First-principles data

| crystal | symmetry | method | result |
|---|---|---|---|
| GaAl4BAs6 | Cm | PBEsol | volume of the unit cell 507.1 Å³; number of atoms in the cell 24 |
| LaCu2Pt3 | No. 65 | BEEF-vdW | conventional cell volume (Z = 2) 217.5 Å³ |
| Li2Hf6CON6 | No. 225 | r2SCAN | cell volume 714.2 Å³; number of formula units Z 4; volume per atom 11.16 Å³ |
| Ir7Ga | No. 225 | PBEsol | cell volume V 449.0 Å³; number of atoms in the cell 32; volume per atom 14.03 Å³ |
| In2AlN3 | No. 164 | r2SCAN | conventional cell volume (6 atoms) 67.10 Å³ |
| SnGeSi2 | I-42d | r²SCAN+rVV10 | volume of the conventional unit cell (16 atoms) 382.2 Å³; volume per atom 23.89 Å³ |
| Pr2Co12P7 | No. 174 | PBE | volume of the unit cell (Z = 1) 260.8 Å³ |
| antiperovskite Ni3ZnC | - | r²SCAN+rVV10 | conventional cell volume (5 atoms) 51.55 Å³; volume per atom 10.31 Å³ |